crystal & symmetry & method & PBEsol ⟨F⟩ of H [N/m] \\
\hline
Rh2BeH2 & P4/mmm & PBEsol, harmonic & 55 \\